Computed values

Within HSE06, Na8Sb2S [C2/m] is found to have a theoretical bandgap energy of 0.97 eV.